Calculated properties

DFT-PBEsol run on monoclinic ordered Mg0.25Cd0.5Hg0.25S [Cm] finished: theoretical lowest direct bandgap = 1.026 eV
DFT (LDA) run on trigonal BeZnS2 [P3m1] finished: theoretical lowest direct bandgap = 3.217 eV
GW (G₀W₀@PBEsol) run on half-Heusler TaFeSb finished: theoretical lowest direct bandgap = 1.167 eV
HSE06@PBE run on trigonal AlBPSb [P3m1] finished: theoretical lowest direct bandgap = 1.864 eV
DFT-PBE run on WTeO6 [R-3] finished: theoretical lowest direct bandgap = 1.632 eV
SCAN run on rock salt BaTe [Fm-3m], at a pressure of 1 GPa finished: theoretical lowest direct bandgap = 2.279 eV
SCAN run on Ag2PtCl6 [Fm-3m] finished: theoretical lowest direct bandgap = 1.731 eV
revPBE run on Al2AsSb [P-4m2] finished: theoretical lowest direct bandgap = 0.796 eV